Calculated properties

Q: What does r²SCAN give for the yttrium hafnium nitride YHf3N3 [R3m]?
A: The unit cell volume (hexagonal axes) is 294.0 Å³ and the number of formula units Z is 3.

Q: What does r²SCAN+U give for the cobalt ruthenium oxide CoRuO4 [I4_1md]?
A: The unit cell volume (Z = 4) is 230.4 Å³.

Q: What does OFR2 give for LaCd2 [Fd-3m]?
A: The unit cell volume (Z = 8) is 602.2 Å³.

Task: estimate the rVV10 result for Magnéli phase V4O7.
Answer: unit cell volume (22 atoms) 227.0 Å³

Q: What does PBEsol give for TiOsTl2 intermetallic [F-43m]?
A: The unit cell volume is 299.6 Å³ and the number of atoms in the cell is 16.

Q: What does r²SCAN+rVV10 give for the zinc scandium selenide ZnSc2Se4 [P6_3mc]?
A: The unit cell volume (28 atoms) is 656.9 Å³.

Q: What does GFN1-xTB (tight binding) give for the niobium titanium sulfide NbTiS4 [P-6m2]?
A: The unit cell volume (Z = 1) is 98.58 Å³ and the volume per atom is 16.43 Å³.

Q: What does r²SCAN give for Ag3Cu intermetallic [Pm-3m]?
A: The unit cell volume is 63.50 Å³ and the number of atoms in the cell is 4.

Q: What does r²SCAN+rVV10 give for Al6C3N2 [R-3m]?
A: The unit cell volume (hexagonal axes) is 356.1 Å³ and the number of atoms in the cell is 33.

Task: estimate the r²SCAN result for Pb4SSe2Te [I-4m2].
Answer: unit cell volume 484.2 Å³, number of formula units Z 2 and volume per atom 30.26 Å³

Q: What does PBEsol give for zinc-blende BP?
A: The unit cell volume is 92.36 Å³ and the number of atoms in the cell is 8.

Q: What does r²SCAN give for CdIn2SiN4 [I-42m]?
A: The unit cell volume is 217.6 Å³ and the number of formula units Z is 2.